Simulation summary

orthorhombic Ba2SiO4 (No. 62)
functional: r²SCAN
specific heat at constant volume at 298 K: 0.364 J/g·K

Y3VO6 (No. 36)
functional: r2SCAN+U
specific heat at constant volume at 298 K: 0.481 J/g·K

MgGa2Se4 (No. 166)
functional: r2SCAN+rVV10
specific heat at constant volume at 298 K: 0.341 J/g·K

MgGa2GeO6 (No. 15)
functional: r²SCAN
specific heat at constant volume at 298 K: 0.550 J/g·K